compound	symmetry	case	method	remark	result
Sn2Pb2GeSTe4	Imm2	-0.5% biaxial strain in the (001) plane	DFT-PBEsol	-	hole eff. mass (directional harmonic avg.) 0.079 m_0; ΔE vs. the undeformed cell 0.746 meV atom⁻¹; direction-averaged in-plane stress σip (positive for tension) -0.693 GPa
RbMgZnCl5	C2/c	-	r2SCAN+rVV10	-	absolute value of the nuclear quadrupole coupling constant of magnesium 7.92 MHz; highest nuclear quadrupole resonance frequency of magnesium 2.23 MHz; principal EFG component Vzz at the Zn site -1.19 ×10²¹ V/m²; asymmetry parameter η of the Zn EFG tensor 0.64; absolute value of the nuclear quadrupole coupling constant of zinc 3.51 MHz; highest nuclear quadrupole resonance frequency of zinc 0.987 MHz
CeNiSi	I41md, No. 109	-	DFT-r2SCAN	-	magnetic moment 0.20 μB/atom
BeHgZn2S4	R3m, No. 160	+1.5% uniaxial deformation along [1-100]	DFT-PBEsol	doubtful	static dielectric constant ε0 11.4